orthorhombic NiSiTe [Pca2_1, orthorhombic] by HSE06 with spin–orbit coupling -> undoped thermopower at 300 K with ∇T along c 30 uV/K, undoped thermopower at 600 K with ∇T along c 52 uV/K, undoped thermopower at 900 K with ∇T along c 58 uV/K
Sc2HfS5 [Cmcm] by r²SCAN with spin–orbit coupling -> Seebeck coefficient at zero doping and T = 900 K 510 uV/K
chalcopyrite InAlAs2 by r²SCAN with spin–orbit coupling -> Seebeck coefficient S_a of the undoped material at 900 K -490 uV/K, undoped thermopower at 900 K with ∇T along c -465 uV/K
cubic In7AlP8 [F-43m, cubic] by HSE06 with spin–orbit coupling -> Seebeck coefficient at zero doping and T = 900 K -546 uV/K
tetragonal Ag2CuAsSe4 [I-4, tetragonal] by r²SCAN with spin–orbit coupling (remark: The undoped crystal's own electrons and holes change the coefficient by 10 μV/K or more up to 10¹⁹ per cm³ at 300 K, up to 10²⁰ at 600 K and up to 10²⁰ at 900 K, and the second set's often at heavier doping and lower temperature too. Those values, of which some even have their sign reversed, hang on the gap, and on giving electrons and holes the same relaxation time. r2SCAN can close a real gap. HSE06 gives these bands a gap of 0.41 eV) -> Seebeck coefficient at zero doping and T = 300 K -50 uV/K, Seebeck coefficient at zero doping and T = 600 K -24 uV/K, Seebeck coefficient at zero doping and T = 900 K -1 uV/K
tetragonal AgCuIn2Te4 [I-4, tetragonal] by r²SCAN with spin–orbit coupling (remark: The undoped crystal's own electrons and holes change the coefficient by 10 μV/K or more up to 10¹⁸ per cm³ at 600 K and up to 10¹⁹ at 900 K, and the second set's often at heavier doping and lower temperature too. Those values, of which some even have their sign reversed, hang on the gap, and on giving electrons and holes the same relaxation time. r2SCAN usually makes a gap too narrow. HSE06 gives these bands a gap of 0.75 eV) -> Seebeck coefficient S_a of the undoped material at 300 K -394 uV/K, Seebeck coefficient S_a of the undoped material at 600 K -193 uV/K, Seebeck coefficient S_a of the undoped material at 900 K -138 uV/K, undoped thermopower at 300 K with ∇T along c -381 uV/K, undoped thermopower at 600 K with ∇T along c -180 uV/K, undoped thermopower at 900 K with ∇T along c -113 uV/K
2H-molybdenum sulfide selenide by HSE06 with spin–orbit coupling -> Seebeck coefficient at zero doping and T = 900 K -93 uV/K
Ag2InGaTe2Se2 [C2] by HSE06 with spin–orbit coupling -> Seebeck coefficient S of the undoped material in its most conductive direction at 600 K -598 uV/K, Seebeck coefficient S of the undoped material in its most conductive direction at 900 K -406 uV/K, Seebeck coefficient α without doping (second most conductive axis, T = 600 K) -620 uV/K, Seebeck coefficient α without doping (second most conductive axis, T = 900 K) -418 uV/K, undoped Seebeck coefficient along the third-best conducting direction at 600 K -609 uV/K, undoped Seebeck coefficient along the third-best conducting direction at 900 K -401 uV/K
rhombohedral ZrNb3O6 [R-3, rhombohedral] by r²SCAN with spin–orbit coupling (remark: The undoped crystal's own electrons and holes change the coefficient by 10 μV/K or more up to 10¹⁸ per cm³ at 900 K, and the second set's often at heavier doping and lower temperature too. Those values hang on the gap, and on giving electrons and holes the same relaxation time. r2SCAN usually makes a gap too narrow. HSE06 gives these bands a gap of 1.93 eV) -> Seebeck coefficient S_a of the undoped material at 600 K 413 uV/K, Seebeck coefficient S_a of the undoped material at 900 K 273 uV/K, undoped thermopower at 600 K with ∇T along c -82 uV/K, undoped thermopower at 900 K with ∇T along c -87 uV/K
monoclinic Y4TiO4Se4 [C2/m, monoclinic] by r²SCAN with spin–orbit coupling (remark: The undoped crystal's own electrons and holes change the coefficient by 10 μV/K or more up to 10¹⁸ per cm³ at 600 K and up to 10²⁰ at 900 K, and the second set's often at heavier doping and lower temperature too. Those values, of which some even have their sign reversed, hang on the gap, and on giving electrons and holes the same relaxation time. r2SCAN usually makes a gap too narrow. HSE06 gives these bands a gap of 1.18 eV) -> Seebeck coefficient S of the undoped material in its most conductive direction at 600 K -302 uV/K, Seebeck coefficient S of the undoped material in its most conductive direction at 900 K -254 uV/K, Seebeck coefficient α without doping (second most conductive axis, T = 600 K) 504 uV/K, Seebeck coefficient α without doping (second most conductive axis, T = 900 K) 418 uV/K, undoped Seebeck coefficient along the third-best conducting direction at 600 K 547 uV/K
PrTeCl [P4/nmm] by HSE06 -> Seebeck coefficient S_a of the undoped material at 600 K 25 uV/K, Seebeck coefficient S_a of the undoped material at 900 K -29 uV/K, undoped thermopower at 600 K with ∇T along c -572 uV/K, undoped thermopower at 900 K with ∇T along c -401 uV/K
rhombohedral HgIn4As4Se [R3m, rhombohedral] by r²SCAN with spin–orbit coupling (remark: The undoped crystal's own electrons and holes change the coefficient by 10 μV/K or more up to 10¹⁹ per cm³ at 300 K, up to 10¹⁹ at 600 K and up to 10²⁰ at 900 K, and the second set's often at heavier doping and lower temperature too. Those values, of which some even have their sign reversed, hang on the gap, and on giving electrons and holes the same relaxation time. r2SCAN can close a real gap) -> Seebeck coefficient at zero doping and T = 600 K -79 uV/K, Seebeck coefficient at zero doping and T = 900 K -77 uV/K